Computed values

Crystal, Symmetry, Theory, Remark, Result
VZr2NbO8, I-4, r2SCAN meta-GGA, -, cell volume 260.7 Å³; number of formula units Z 2; volume per atom 10.86 Å³
Ba8SrAu4ReO16, Pm, r2SCAN meta-GGA, -, unit cell volume (Z = 1) 567.6 Å³
Cs2Rb2CaIn2As4, Pccm, r²SCAN+rVV10, -, cell volume 791.3 Å³; number of atoms in the cell 22; volume per atom 35.97 Å³
NaLaHfO4, #129, r2SCAN meta-GGA, -, volume of the unit cell (14 atoms) 207.9 Å³
C12H36Cl3CrO6S6, #148, r²SCAN+rVV10, -, unit cell volume (hexagonal axes) 1968 Å³; number of atoms in the cell 192
Sc3In2Al, #123, HSE06 hybrid DFT, -, volume of the unit cell (Z = 1) 128.1 Å³
Zr2Ti2VN5, #166, DFT (PBEsol), -, unit cell volume (hexagonal axes) 303.8 Å³; number of atoms in the cell 30
CoRh3Ir4, #12, r2SCAN meta-GGA, -, unit cell volume (16 atoms) 219.2 Å³; volume per atom 13.70 Å³
LiOH·H2O, #12, rev-vdW-DF2, -, volume of the conventional unit cell 183.1 Å³; number of formula units Z 4
(CNCl)4(C2Cl6), #2, r²SCAN+rVV10, -, conventional cell volume 416.8 Å³; number of atoms in the cell 20; volume per atom 20.84 Å³
CO2-III, -, r²SCAN+D3(BJ), doubtful: two programs disagree under rVV10, volume of the conventional unit cell (Z = 4) 167.2 Å³; volume per atom 13.93 Å³
Th4N2Bi2SO, #21, r2SCAN meta-GGA, -, volume of the unit cell 469.8 Å³; number of atoms in the cell 20
ZrCl3, #59, r²SCAN+rVV10, -, unit cell volume (16 atoms) 421.6 Å³; volume per atom 26.35 Å³
zinc-blende ZnSe, #216, DFT (PBEsol), -, unit cell volume 179.5 Å³; number of atoms in the cell 8
Ra2LaOsO6, #225, DFT (PBEsol), not the ground state, unit cell volume (40 atoms) 637.7 Å³
Nb2CSe2, R-3m, rev-vdW-DF2, -, conventional cell volume (hexagonal axes) 263.3 Å³; number of atoms in the cell 15
BeCN2, #131, r2SCAN meta-GGA, -, unit cell volume 112.9 Å³; number of formula units Z 2; volume per atom 14.11 Å³
La2AlSi, Amm2, optB88-vdW, -, cell volume 443.4 Å³; number of atoms in the cell 16
CuPdAg4, Pmmm, r2SCAN meta-GGA, -, unit cell volume 95.44 Å³; number of formula units Z 1
InGa2AlSe4, #156, rev-vdW-DF2, -, unit cell volume 209.7 Å³; number of formula units Z 1
Sn7Se5Te2, #166, DFT (PBEsol), -, volume of the unit cell (hexagonal axes) 1160 Å³; number of formula units Z 3
Rh2InSi2, #139, r2SCAN meta-GGA, -, cell volume V (10 atoms) 156.7 Å³; volume per atom 15.67 Å³
GaAl2BN4, #25, r2SCAN meta-GGA, -, cell volume V 76.27 Å³; number of formula units Z 1
Mg5In4, P63/mcm, r2SCAN meta-GGA, -, unit-cell volume 416.5 Å³; number of atoms in the cell 18; volume per atom 23.14 Å³
Ti2RuSi2, P4/mbm, SG4, -, unit cell volume (10 atoms) 142.9 Å³
GeSc2Te4, R3m, rev-vdW-DF2, -, "unit-cell volume (hexagonal axes, 21 atoms) 606.0 Å³; volume per atom 28.86 Å³"
Al2BiSb, #166, r²SCAN+rVV10, -, "conventional cell volume (hexagonal axes, Z = 3) 294.0 Å³"
zinc-blende GaP, #216, PET-OMAD-S (machine-learned potential), -, cell volume V 160.8 Å³; number of formula units Z 4; volume per atom 20.10 Å³
ReMo2S4SeTe, #8, r²SCAN+D3(BJ), -, unit-cell volume (Z = 2) 350.7 Å³
Fe13Co3, #123, EAM (force field), -, volume of the conventional unit cell (Z = 1) 185.4 Å³
LiRh6In5, #71, r2SCAN meta-GGA, -, unit cell volume 383.0 Å³; number of atoms in the cell 24; volume per atom 15.96 Å³
Ta2Re, I4/mmm, HSE12, -, volume of the conventional unit cell (6 atoms) 100.3 Å³; volume per atom 16.72 Å³